First-principles data

formula	symmetry	method	remark	total magnetic moment [μB/formula unit]
manganese nickel silicide Mn<sub>2</sub>Ni<sub>3</sub>Si<sub>3</sub>	Im-3m, #229	r²SCAN	the magnetic order is undecided	0.00